Computed values

PtNi3 (space group #166) | PBEsol+DMFT | Sommerfeld coefficient γ: 40.92 mJ/(mol K²)
Ga3BN4 (space group #215) | PBEsol | average linear thermal expansion coefficient at 300 K: 3.880 ppm/K | macroscopic Grüneisen parameter at 300 K: 0.953 | constant-pressure heat capacity (Cp) at 300 K: 128.64 J/(mol K) | S_298.15: 105.28 J/(mol K)
Mn2AuS4 (space group #227) | r2SCAN | energy above the convex hull: 47 meV atom⁻¹ | crystal binding energy relative to isolated atoms: 3.74 eV atom⁻¹ | electronic density of states at the Fermi level N(E_F): 0.43 per eV per atom | γ_bare: 7.14 mJ/(mol K²) | mass density: 5.50 g cm⁻³ | SOC-corrected formation energy: -0.646 eV atom⁻¹
LuMnGe2 (space group #65) | r2SCAN | energy above the convex hull: 0.0 meV atom⁻¹ | crystal binding energy relative to isolated atoms: 4.38 eV atom⁻¹ | electronic density of states at the Fermi level N(E_F): 0.34 per eV per atom | γ_bare: 3.20 mJ/(mol K²) | mass density: 8.72 g cm⁻³
Au5Sn alloyed with Ga at 2 of 4 Sn positions | r2SCAN | reaction volume change ΔV/V_0 (elements → compound): -3.40 % | Δ_fH: -0.0316 eV/atom | ΔE vs. competing phases: 0.037 eV/atom
CmIr2P2 (space group P4/nmm) | r2SCAN | energy above the convex hull: 0.0 meV atom⁻¹ | crystal binding energy relative to isolated atoms: 6.00 eV atom⁻¹ | electronic density of states at the Fermi level N(E_F): 0.33 per eV per atom | γ_bare: 0.95 ×10⁻⁴ k_B/K per atom | mass density: 14.09 g cm⁻³ | total magnetic moment: 0.00 μB per formula unit
Pt2In14Ga3O8F15 (space group #148) | r2SCAN | vib. entropy (50 K): 164 J/(mol K) | vib. entropy (100 K): 424 J/(mol K) | vib. entropy (200 K): 882 J/(mol K) | vib. entropy (298 K): 1222 J/(mol K) | vib. entropy (600 K): 1898 J/(mol K) | vib. entropy (1000 K): 2419 J/(mol K)
BiSc6Se3S2 (space group C2/m) | r2SCAN | energy above the convex hull: 90 meV atom⁻¹ | crystal binding energy relative to isolated atoms: 5.03 eV atom⁻¹ | electronic density of states at the Fermi level N(E_F): 0.47 per eV per atom | γ_bare: 13.2 mJ/(mol K²) | mass density: 5.23 g cm⁻³ | SOC-corrected formation energy: -1.699 eV atom⁻¹